{"formula": "Ca3NBr3", "sg": "P21/m", "xc": "r²SCAN", "compression modulus [GPa]": 31}
{"formula": "La2Pd3Sb4Ti", "sg": "P-4m2, no. 115", "xc": "r²SCAN", "compression modulus [GPa]": 94}
{"formula": "HfIn6Sc4Ti", "sg": "I4/mmm, no. 139", "xc": "MACE-MPA-0 (machine-learned potential)", "compression modulus [GPa]": 76}
{"formula": "PdPtF6", "sg": "P21/c", "xc": "r²SCAN", "compression modulus [GPa]": 40}
{"formula": "NbSi6V2", "sg": "C222, no. 21", "xc": "PBEsol", "compression modulus [GPa]": 186}
{"formula": "YPd2Ge2", "sg": "P4/nmm", "xc": "PBEsol", "compression modulus [GPa]": 128}
{"formula": "K2Te2Zn", "sg": "P42/mcm, no. 132", "xc": "r2SCAN+rVV10", "compression modulus [GPa]": 20}
{"formula": "CoIr", "sg": "Pmma", "xc": "r²SCAN", "compression modulus [GPa]": 274}
{"formula": "CeI4Sr", "sg": "C2/c, no. 15", "xc": "r2SCAN+U", "compression modulus [GPa]": 22}
{"formula": "δ-Hf3Lu4O12", "xc": "r²SCAN", "compression modulus [GPa]": 172}
{"formula": "Ra2Ba2O(O2)3", "sg": "P2/m", "xc": "r2SCAN+rVV10", "compression modulus [GPa]": 75}
{"formula": "potassium vanadyl phosphate", "sg": "P212121, no. 19", "xc": "r2SCAN+U", "compression modulus [GPa]": 40}